According to r2SCAN's bands fitted to HSE06's (with spin-orbit coupling), SnCu2BaTe4 (Ama2, no. 40) (temperature: 300, bands: hse06, carriers: holes, doping: 19) has an Eg of the adopted band structure in HSE06 with spin-orbit interaction of 0.80 eV.

According to r2SCAN, Zr3Zn3N (Fd-3m) has an ε2^inter(0.5 eV) of 63, an ε2^inter(0.75 eV) of 54, an ε2^inter(1 eV) of 42, an ε2^inter(1.25 eV) of 25, an ε2^inter(1.5 eV) of 21 and an ε2^inter(2 eV) of 17.

According to r2SCAN, Zr2TiZn6 (P6/mmm) (remark: metallic, and in good metals electrons carry most of the heat) has a Pugh's ductility index (B/G) of 1.58, a longitudinal sound velocity vL of 5.40 km s⁻¹, a transverse wave speed cT of 3.16 km s⁻¹, a vm of 3.50 km s⁻¹, a Debye temp. of 411 K and a lower limit of lattice thermal conductivity of 1.0 W/m·K.

At the r2SCAN level, tin-119 Mössbauer spectra of Sn6NiLu2 (Cmmm, no. 65) shows an average isomer shift relative to CaSnO3 or SnO2 of 2.06 mm/s.

According to r2SCAN, BaCu2 (I41/amd) (remark: metallic, and in good metals electrons carry most of the heat) has a Pugh's ductility index (B/G) of 2.22, a longitudinal sound velocity vL of 3.39 km s⁻¹, a transverse wave speed cT of 1.80 km s⁻¹, a vm of 2.01 km s⁻¹, a Debye temp. of 206 K and a lower limit of lattice thermal conductivity of 0.46 W/m·K.

At the r2SCAN+DMFT at 600 K with a fixed double counting level, Co2PdBi2 (I4/mmm) (double counting: fixed, bands: r2scan, kelvin: 600) shows a proportion of states on the magnetic ions at the poorer edge of the DMFT band gap, defined as 0 if the gap is absent or set by a broad band of 0.00 %.

At the r2SCAN level, RuLa3Ba (Pmmm, no. 47) shows a modulus of rigidity of 11.6 GPa, a Young modulus of 29.3 GPa, a ν of 0.26, a mass density of 5.39 g cm⁻³, a bulk modulus −V(∂P/∂V) of 19.2 GPa and a universal anisotropy index (5G_V/GR + KV/KR − 6) of 0.62.

According to r2SCAN, Mn5Ge3 (P63/mcm, no. 193) has an E_form of -0.19 eV/atom.

According to r2SCAN, PtRbO6Cl (P312, no. 149) (uniaxial strain ∥ [0001]: +1%) has a lowest zone-center optical phonon frequency (negative if imaginary) of 63.47 1/cm, an average high-frequency dielectric constant of 4.212, a static refractive index n(0) averaged over directions of 2.052 and a refractive index difference ne − no of -0.670.

According to HSE06, ordered Hf0.2Zr0.8 (I4/m, no. 87) has an E_form of 0.10 eV/atom.

According to HSE06 with spin–orbit coupling, electrons in the conduction band of ScNb3P6O24 (R3, no. 146) (remark: The electrons are so heavy that they may hop rather than move in bands, which the calculation assumes) has a thermopower at 300 K for a doping level of 1e+18 cm⁻³ of -730 uV/K, a thermopower at 300 K for a doping level of 1e+19 cm⁻³ of -531 uV/K, a thermopower at 300 K for a doping level of 1e+20 cm⁻³ of -332 uV/K and a thermopower at 300 K for a doping level of 1e+21 cm⁻³ of -131 uV/K.

At the r2SCAN with HSE06 band edges level, Li on Ca's site in CaSc2O4 (Cmcm) (in the growth that favours it most) shows a formation energy (EF = Eg/2) of 0.65 eV.

At the r2SCAN level, Ga3Ag5 (Pmm2, no. 25) shows an ε2^inter(0.5 eV) of 116, an ε2^inter(0.75 eV) of 60, an ε2^inter(1 eV) of 49, an ε2^inter(1.25 eV) of 37, an ε2^inter(1.5 eV) of 26 and an ε2^inter(2 eV) of 15.

At the r2SCAN level, NiAl2ZrN4 (R3m) (remark: the magnetic order is undecided) shows a net magnetic moment μ of 0.25 μB per atom.

According to HSE06, Cu3Ag (C2/m, no. 12) (biaxially strained by +2.4% in the (001) plane) has a theoretical electronic band gap of 0.00 eV.

According to r2SCAN with HSE06 band edges, magnesium on the gallium site in Ga6Ca5O14 (Cmc21, no. 36) (8b site (0.24, 0.1, 0.27)) has a PL FWHM (300 K, electron capture, initial charge 0) of 0.68 eV.

At the r2SCAN level, Zr3CoRh2 (Cmmm) shows a cobalt electric field gradient (Vzz) of -0.72 ×10²¹ V/m², an EFG asymmetry (Co) of 0.82, an absolute value of the nuclear quadrupole coupling constant of cobalt of 7.36 MHz and a highest-frequency Co NQR line of 1.46 MHz.

At the r2SCAN level, BiAgPd2 (P4/mmm, no. 123) shows a mean atoms-in-molecules (AIM) charge on Pd of -0.28 e, a mean atoms-in-molecules (AIM) charge on Ag of 0.06 e and a mean atoms-in-molecules (AIM) charge on Bi of 0.51 e.

According to r2SCAN+U+rVV10, Al2MnI8 (C2/m, no. 12) has a size of the spin moment per manganese atom with spin-orbit interaction included of 4.62 Bohr magnetons.

At the r2SCAN level, SnGaMg2 (P4/mmm, no. 123) shows an average Bader volume of Mg of 7.3 Å^3, an average Bader volume of Ga of 30.3 Å^3 and an average Bader volume of Sn of 39.2 Å^3.

According to r2SCAN+rVV10, Ba6Te5S (C2/m) has an average frequency weighted by the Ba partial VDOS of 82 1/cm, an average frequency weighted by the Te partial VDOS of 85 1/cm and an average frequency weighted by the S partial VDOS of 147 1/cm.

According to r2SCAN, K3O3N (I4cm, no. 108) has a convex hull distance ΔE_hull of 22 meV per atom, a cohesive energy per atom of 3.34 eV/atom and a mass density of 2.24 g cm⁻³.

At the HSE06 level, RbSbTeO6 (P312, no. 149) shows a theoretical electronic band gap of 4.57 eV.

At the r2SCAN level, CuLaGe (P63/mmc, no. 194) shows an elastic constant C11 of 166 GPa, an elastic constant C12 of 45.2 GPa, an elastic constant C13 of 57.2 GPa, an elastic constant C33 of 108 GPa and an elastic constant C44 of 48.0 GPa.

According to r2SCAN, HfBa4O6 (R-3c, no. 167) (remark: without LO-TO splitting) has a maximum zone-center phonon frequency (no LO-TO splitting) of 583 1/cm.

At the LDA level, In2Ga4P5As (P3m1) shows a shear modulus (VRH average) of 44.84 GPa, a modulus of elasticity (Hill average) of 113.1 GPa, a C11 of 144.4 GPa and a C12 of 48.03 GPa.

According to r2SCAN, wurtzite-stannite SnZnCu2S4 has an absolute value of the nuclear quadrupole coupling constant of zinc of 0.989 MHz, a highest-frequency Zn NQR line of 0.295 MHz, a tin electric field gradient (Vzz) of 1.26 ×10²¹ V/m² and an EFG asymmetry (Sn) of 0.30.

According to r2SCAN, the Ba 3d core level of BaAlGeF (P4/nmm) (reference: barium, in space group 229) has a core-electron binding energy (CEBE) measured from the Fermi level of 780.26 eV, a core-level shift (CLS) of -0.24 eV, an initial-state shift of -1.39 eV and a final-state screening contribution to the chemical shift of 1.15 eV.

At the r2SCAN level, Zr2BBi (P63/mmc, no. 194) shows a modulus of rigidity of 57.3 GPa, a Young modulus of 147 GPa, a ν of 0.28, a mass density of 8.39 g cm⁻³, a bulk modulus −V(∂P/∂V) of 112 GPa and a universal anisotropy index (5G_V/GR + KV/KR − 6) of 0.16.

According to HSE06, Zr2CoNi (P21/m) (at 4 GPa) has a volume per atom of 15.7 Å³ per atom.

According to HSE12s, layered MoLiO2 (R-3m, no. 166) (at a pressure of 2 GPa) has a lowest zone-center optical phonon frequency (negative if imaginary) of 271.4 1/cm.

According to DD-RSH-CAM, a fluorine-on-bismuth antisite defect in BiMgBaF (P4/nmm, no. 129) (remark: further charges may be stable) has a trap level Et − Ev (2+/1+) of 0.64 eV, a trap depth Ec − Et (2+/1+) of 1.07 eV, a trap level Et − Ev (1+/0) of 0.89 eV and a trap depth Ec − Et (1+/0) of 0.82 eV.